Task: estimate the DFT-r2SCAN result for RuAl2 (Fddd) (at 300 K).
Answer: frequency ω at which the normalized cumulative κL reaches 50% 112 cm-1 and frequency ω at which the normalized cumulative κL reaches 90% 264 cm-1

Q: What does DFT-r2SCAN give for ZnCuP2O7 (P1)?
A: The mh* (harmonic average over directions) is 3.578 m_0, the G_Hill is 48.02 GPa, the VRH Young's modulus is 125.1 GPa, the largest single-site spin moment (m_max) is 0.740 μB, the Poisson's ratio (Voigt–Reuss–Hill average) is 0.302 and the polycrystalline longitudinal sound velocity is 6.374 km s⁻¹.

Q: What does DFT-HSE06 give for V4O3F9 (P1)?
A: The calculated Eg^dir is 2.31 eV.

Q: What does DFT-PBEsol give for wurtzite Si0.5Ge0.5 (P63mc) (sheared by +1.2% between the [11-20] and [0001] axes)?
A: The softest optical mode frequency at q = 0 (negative if unstable) is 66.09 cm-1.

Q: What does DFT-r2SCAN give for Ca9B2C4Cl8 (Cmcm)?
A: The electron effective mass for density of states calculations is 0.84 m_0, the CB effective density of states at 300 K is 1.9e+19 cm^-3, the spacing of the two lowest CBs is 0.20 eV, the hole mass is 7.5 m_0, the effective hole mass for density of states calculations is 8.4 m_0 and the effective valence band density of states (300 K) is 6.1e+20 cm^-3.

Q: What does MACE-MPA-0 (machine-learned potential) give for BaSrGeS4 (P21/m) (remark: without LO-TO splitting)?
A: The highest-frequency Γ mode without LO–TO splitting is 379 cm-1.

Q: What does r2SCAN+rVV10 with HSE06 band edges give for a Sb-for-Se substitution in Nb2Se9 (P-1) (2i position, fractional coordinates 0.08, 0.84, 0.17) (remark: further charges may be stable)?
A: The (0/-) CTL above the VBM is 0.65 eV and the (0/-) CTL below the CBM is 0.83 eV.

Q: What does PBEsol+DMFT give for ZrCo2Sb2 (P-3m1)?
A: The calculated E_gap is 0.00 eV.

Task: estimate the DFT-r2SCAN result for Mg2Ag2Au3 (C2/m).
Answer: L* (CIELAB colour) 89, a* 3, CIELAB b* 7 and CIELAB chroma 8

Task: estimate the r2SCAN+rVV10 shifted to the HSE06 gap result for Na3PmTb2Te6 (C2/m).
Answer: n(589 nm, E ⊥ ab) 2.77, RI at 589 nm (along b) 3.10 and index of refraction for a-polarized light (589 nm) 3.10

Task: estimate the DFT-r2SCAN result for V2Ru3Ir (P2/m).
Answer: elastic constant C11 496 GPa, elastic constant C12 205 GPa, elastic constant C13 193 GPa, elastic constant C22 434 GPa, elastic constant C23 221 GPa and elastic constant C33 521 GPa

Task: estimate the r2SCAN+U result for Ba2TiVO6 (I4/mmm).
Answer: n(Ba 5p) per atom summed over filled states 5.9, centre of gravity of the occupied Ba 5p states with respect to the top of the valence band -10.93 eV, n(Ti 3d) per atom summed over filled states 2.0, centre of gravity of the occupied Ti 3d states with respect to the top of the valence band -3.85 eV, n(V 3d) per atom summed over filled states 3.0 and centre of gravity of the occupied V 3d states with respect to the top of the valence band -3.36 eV